Computed values

r2SCAN meta-GGA run on CuPt-ordered In0.5Ga0.5P finished: incompressibility = 75 GPa
r2SCAN+U+rVV10 run on InCrSnF6 [P3m1] finished: incompressibility = 25 GPa
r2SCAN meta-GGA run on Ba5Ga5Ge [P-6m2] finished: incompressibility = 33 GPa
DFT-LDA run on Sn5PbTe6 [P-31m] finished: incompressibility = 45 GPa